Computed values

Q: What does r2SCAN give for strontium calcium tin nitride (Sr5Ca2Sn3N2) in Cmmm?
A: The absorption of a small sphere in water (400 to 700 nm) is 12 μm²/μm³ and the absorption of a small sphere in water (700 to 1350 nm) is 3.4 μm²/μm³.

Q: What does r2SCAN give for RhPd2Ga8 in C2/m?
A: The absorption of a small sphere in water (400 to 700 nm) is 14 μm²/μm³ and the absorption of a small sphere in water (700 to 1350 nm) is 3.7 μm²/μm³.

Task: estimate the r2SCAN result for the Mn-Nb-Al compound Mn2NbAl in Fm-3m.
Answer: absorption of a small sphere in water (400 to 700 nm) 14 μm²/μm³ and absorption of a small sphere in water (700 to 1350 nm) 4.9 μm²/μm³

Q: What does r2SCAN give for praseodymium nickel phosphide (Pr2Ni12P7) in P-6?
A: The absorption of a small sphere in water (400 to 700 nm) is 18 μm²/μm³ and the absorption of a small sphere in water (700 to 1350 nm) is 6.3 μm²/μm³.

Q: What does r2SCAN give for cobalt aluminum silicide (CoAlSi) in P21/m?
A: The absorption of a small sphere in water (400 to 700 nm) is 14 μm²/μm³ and the absorption of a small sphere in water (700 to 1350 nm) is 7.7 μm²/μm³.

Task: estimate the r2SCAN result for the Li-Pt-Al compound Li2PtAl in F-43m.
Answer: absorption of a small sphere in water (400 to 700 nm) 35 μm²/μm³ and absorption of a small sphere in water (700 to 1350 nm) 2.1 μm²/μm³

Task: estimate the r2SCAN result for the Nb-Rh-Pt compound NbRh4Pt4 in I4/mmm.
Answer: absorption of a small sphere in water (400 to 700 nm) 7.8 μm²/μm³ and absorption of a small sphere in water (700 to 1350 nm) 2.8 μm²/μm³

Task: estimate the r²SCAN+rVV10 result for CdBiSb in P1.
Answer: absorption of a small sphere in water (400 to 700 nm) 9.8 μm²/μm³ and absorption of a small sphere in water (700 to 1350 nm) 2.5 μm²/μm³

Q: What does r2SCAN give for La3RuIn3Ge2 in P-62m?
A: The absorption of a small sphere in water (400 to 700 nm) is 9.8 μm²/μm³ and the absorption of a small sphere in water (700 to 1350 nm) is 3.6 μm²/μm³.

Task: estimate the r2SCAN result for calcium palladium germanide (Ca4Pd3Ge) in Pmm2.
Answer: absorption of a small sphere in water (400 to 700 nm) 27 μm²/μm³ and absorption of a small sphere in water (700 to 1350 nm) 7.7 μm²/μm³

Task: estimate the r2SCAN result for Cu5Au2Al2 in C2/m.
Answer: absorption of a small sphere in water (400 to 700 nm) 26 μm²/μm³ and absorption of a small sphere in water (700 to 1350 nm) 3.3 μm²/μm³

Task: estimate the r2SCAN result for scandium tantalum carbide (Sc2Ta3C4) in C2/m.
Answer: absorption of a small sphere in water (400 to 700 nm) 16 μm²/μm³ and absorption of a small sphere in water (700 to 1350 nm) 6.4 μm²/μm³

Task: estimate the r2SCAN result for calcium nickel arsenide (CaNiAs2) in I-4m2.
Answer: absorption of a small sphere in water (400 to 700 nm) 19 μm²/μm³ and absorption of a small sphere in water (700 to 1350 nm) 12 μm²/μm³

Task: estimate the r2SCAN result for the Sc-Ru compound Sc5Ru2 in C2/c.
Answer: absorption of a small sphere in water (400 to 700 nm) 13 μm²/μm³ and absorption of a small sphere in water (700 to 1350 nm) 5.5 μm²/μm³

Task: estimate the r2SCAN result for the Rh-Pt-Cu compound Rh2PtCu in I-4m2.
Answer: absorption of a small sphere in water (400 to 700 nm) 8.9 μm²/μm³ and absorption of a small sphere in water (700 to 1350 nm) 1.9 μm²/μm³

Task: estimate the r2SCAN result for yttrium platinum germanide (YPt2Ge2) in P4/nmm.
Answer: absorption of a small sphere in water (400 to 700 nm) 21 μm²/μm³ and absorption of a small sphere in water (700 to 1350 nm) 6.6 μm²/μm³